Q: What does rev-vdW-DF2 give for MnSe [P-3m1] (-1% biaxial strain in the (0001) plane)?
A: The maximum site-projected spin moment is 3.572 Bohr magnetons, the median of the energy distribution of optical transitions is 2.865 eV, the elastic strain energy is 1.022 meV per atom and the average in-plane stress (tensile positive) is -0.696 GPa.

Q: What does r2SCAN give for Ta₄CrMn [P4/mmm]?
A: The magnitude of C_Q(Mn) is 7.52 MHz and the max. NQR freq. (Mn) is 2.26 MHz.

Task: estimate the PET-OMat-S (machine-learned potential) result for Hf₂ZnN [R3̄m].
Answer: wavenumber of the lowest-lying optical phonon at the Brillouin zone centre (negative if imaginary) 106.2 1/cm

Q: What does r2SCAN give for Mg2CrH6 [Fm-3m]?
A: The reflectance trough wavelength is 700 nm and the reflectance at the dip is 0.0 %.

Task: estimate the r²SCAN+rVV10 result for USn₂F₈ [C2/m].
Answer: nearest-neighbour Sn–F distance 2.12 Å and nearest-neighbour U–F distance 2.16 Å

Task: estimate the r2SCAN result for V₈N(100) surface [P4₂/mnm] (8.6-Å-thick slab).
Answer: workfunction 4.76 eV

Q: What does r²SCAN with spin–orbit coupling give for Zr₆FeGe₂ [P6̄2m]?
A: The spin magnetization μ₀M is 0.19 T.

Q: What does r²SCAN with spin–orbit coupling give for holes in ScH3 [Fm-3m] (remark: The undoped crystal's own electrons and holes change the coefficient by 10 μV/K or more up to 10²¹ per cm³ at 300 K, up to 10²¹ at 600 K and up to 10²¹ at 900 K, and the second set's often at heavier doping and lower temperature too. Those values, of which some even have their sign reversed, hang on the overlap, and on giving electrons and holes the same relaxation time. r2SCAN can close a real gap. HSE06 gives these bands no gap)?
A: The maximum PF/τ at 600 K is 0.14 ×10¹⁰ W/(m K² s) and the maximum PF/τ at 900 K is 0.82 ×10¹⁰ W/(m K² s).

Task: estimate the HSE06 result for a nearest-neighbor V_Al–Y_Al pair in corundum (Al₂O₃) (remark: Y_Al–v_Al(+2) can rearrange into a lower defect; the host may rearrange around Y_Al–v_Al(+2); Y_Al–v_Al can rearrange into a lower defect; another spin is within 0.1 eV).
Answer: total magnetic moment in charge state +2 1 Bohr magnetons

Task: estimate the r2SCAN result for Ti₂P(101̄0) surface [P6̄2m] (top layer Ti, then P, Ti and Ti₂P).
Answer: isotropic surface stress f (tensile positive) 1.5 N/m

Task: estimate the r²SCAN+rVV10 result for (Cl₃)(AsF₆) [P2₁/c].
Answer: nearest-neighbour As–F distance 1.72 Å and minimum Cl–Cl interatomic distance 2.00 Å

Q: What does Boltzmann equation in r²SCAN give for AcTa₇O₁₉ [P1] (temperature: 300)?
A: The direction-averaged lattice contribution to the thermal conductivity at room temperature from Boltzmann transport theory at the r2SCAN level is 4.57 W/m·K, the smallest principal value of the lattice thermal conductivity tensor at room temperature calculated with the r²SCAN functional is 1.77 W/m·K, the lattice thermal conductivity anisotropy κ_max/κ_min at room temperature (r2SCAN) is 5.3, the mean relative phonon linewidth at room temperature (r2SCAN) is 2.6 % and the relative coherence contribution to the lattice thermal conductivity at room temperature (BTE, r2SCAN) is 15.09 %.

Task: estimate the r2SCAN result for BaZn2Si2O7 [Cmcm] (at 300 K).
Answer: lattice thermal conductivity along the a axis 3.3 W/m·K, lattice contribution to the b-axis thermal conductivity 1.9 W/m·K and κ_lat (c axis) 3.0 W/m·K

Task: estimate the r²SCAN+rVV10 result for BaMg₂Bi₂ [I4/mmm].
Answer: bulk/shear modulus ratio 2.07, compressional wave velocity 3.06 km s⁻¹, shear-wave speed c_s 1.66 km s⁻¹, average speed of sound 1.85 km s⁻¹, Debye temp. 174 K and minimum lattice contribution to the thermal conductivity 0.35 W/m·K

Task: estimate the r2SCAN result for orthorhombic ZnSb(001) surface.
Answer: VBM depth below vacuum 4.67 eV

Q: What does r²SCAN+rVV10 give for Mg2(SO4)S [I-42d]?
A: The ΔE_f is -1.94 eV per atom.

Task: estimate the r²SCAN+rVV10 with HSE06 band edges result for Pnnm FeP₂(010) deposited on Aea2 Si₂CN₄(100).
Answer: valence band offset ΔE_v (positive if lower in Si₂CN₄) 1.44 eV and conduction band offset ΔE_c (positive if lower in Si₂CN₄) -2.71 eV

Q: What does r²SCAN+U and HSE06 give for iseite (Mn₂Mo₃O₈)?
A: The ν of the strongest IR band is 426 1/cm, the absolute infrared intensity of the most intense band is 1830 km/mol, the total infrared absorption intensity is 9944 km/mol and the ω_LO,max is 829 1/cm.

Q: What does r²SCAN+rVV10 with HSE06 band edges give for Mg on Dy's site in NaDySe2 [R-3m] (in the growth that favours it most) (remark: further charges may be stable)?
A: The formation energy (E_F = E_g/2) is -0.20 eV.

Task: estimate the r²SCAN with HSE06 band edges result for a W_Sn center in kiddcreekite (Cu₆SnWS₈) (in the growth environment that most promotes this defect) (remark: further charges may be stable).
Answer: formation energy (E_F = E_g/2) 1.09 eV

Q: What does HSE06 give for Si on N's site in BN [F-43m]?
A: The acceptor level (0/1−) above E_v is 2.83 eV and the acceptor level (0/1−) below E_c is 2.97 eV.

Q: What does r2SCAN give for CoNi [P6̄m2]?
A: The elastic shear modulus is 101 GPa, the modulus of elasticity in tension is 263 GPa, the Poisson's ratio ν is 0.31, the ρ_calc is 9.22 g/cc and the universal elastic anisotropy index is 0.20.
In the lab, CoNi (fcc, Fm-3m) shows a shear modulus of 69.6 GPa and a Young's modulus of 183.4 GPa (tensile test).

Q: What does SevenNet-0 (machine-learned potential) give for Sc₃RhPd₂Ga₃ [P6̄2m]?
A: The wavenumber of the lowest-lying optical phonon at the Brillouin zone centre (negative if imaginary) is 80.41 1/cm.

Task: estimate the r2SCAN result for Ca₄PdAgAu₂ [R3̄m].
Answer: worst-axis ρ_0λ 11.8 ×10⁻¹⁶ Ω m²